RhTiSbO6 (P42nm, tetragonal) / r2SCAN / total magnetic moment 0.00 μB/formula unit
Ce2MnIr2 (C2/m, monoclinic) / PBEsol / total magnetic moment 0.00 μB/formula unit
Rb2NaRuBr6 (I4/m, tetragonal) / r2SCAN+rVV10 (remark: the magnetic order is undecided) / total magnetic moment 0.00 μB/formula unit
LaZrSiH (P4/nmm, tetragonal) / r2SCAN / total magnetic moment 0.00 μB/formula unit
Li8Zn5Si3 (R3m, rhombohedral) / r2SCAN+rVV10 / total magnetic moment 0.00 μB/formula unit
La2MgPd (P4/mmm, tetragonal) / r2SCAN / total magnetic moment 0.00 μB/formula unit
La2Rh2Sn3Ge (Amm2, orthorhombic) / r2SCAN / total magnetic moment 0.00 μB/formula unit
Sr2OsRuFe2Si4 (C222, orthorhombic) / r2SCAN+rVV10 (remark: not the ground state) / total magnetic moment 4.28 μB/formula unit